Calculations on intermetallic Ti5Mn4Ru (#123) with r2SCAN yield a ρλ product along the least favorable axis of 21.8 ×10⁻¹⁶ Ω m² and a transport spin polarization of -40 %.
With r2SCAN, we obtain for intermetallic Y2MgPd2 (#127) a ρλ product along the least favorable axis of 17.2 ×10⁻¹⁶ Ω m².